Formula; Symmetry; Functional; Remark; Result
Ta2Ga3Ag3; P-4m2; LDA; -; cell volume V (8 atoms) 126.5 Å³
tetragonal TlS; I4/mcm; HSE06; -; "cell volume V 434.1 Å³; number of atoms in the cell 16; volume per atom 27.13 Å³"
Bi2O2S; I4/mmm; PBEsol; -; "cell volume V 173.7 Å³; number of atoms in the cell 10"
Ce5Cr2S12; C2/m; r2SCAN; -; cell volume V (Z = 2) 888.1 Å³
Ba2ZrTiO6; Fm-3m; r2SCAN; -; "cell volume V 549.4 Å³; number of formula units Z 4"
YRhGe; Pnma; r2SCAN; -; "cell volume V 224.5 Å³; number of atoms in the cell 12"
EuZn3In; I4mm; SevenNet-l3i5 (machine-learned potential); -; "cell volume V 222.0 Å³; number of formula units Z 2"
Ga2NP; P-6m2; rev-vdW-DF2; doubtful; "cell volume V (Z = 1) 80.33 Å³; volume per atom 20.08 Å³"
HfMo2Sn; P21/m; PBEsol; -; "cell volume V (8 atoms) 145.9 Å³; volume per atom 18.24 Å³"
ScAs; F-43m; MS2; -; "cell volume V 228.5 Å³; number of atoms in the cell 8"
VMn3Co8Si4; Pm-3m; r2SCAN; -; cell volume V (16 atoms) 176.0 Å³
Sc2Ni2In; P4/mbm; r2SCAN; -; "cell volume V 168.8 Å³; number of formula units Z 2"